Compound	Space group	Functional	Result
Co₅Ge₃	#15	r²SCAN	volumetric mass density 8.76 g cm⁻³; energy above the convex hull of competing phases 77 meV atom⁻¹; energy of cohesion 4.41 eV per atom; N(EF) 0.36 per eV per atom
BiInS3	Pm	r²SCAN+rVV10	volumetric mass density 5.51 g cm⁻³; energy above the convex hull of competing phases 53 meV atom⁻¹; energy of cohesion 3.45 eV per atom
Sb₂Se₂S	#62	r²SCAN+rVV10	volumetric mass density 5.46 g cm⁻³; energy of cohesion 3.11 eV per atom
Ba₂LaSF₅	#129	r²SCAN	volumetric mass density 5.13 g cm⁻³; energy above the convex hull of competing phases 34 meV atom⁻¹; energy of cohesion 5.62 eV per atom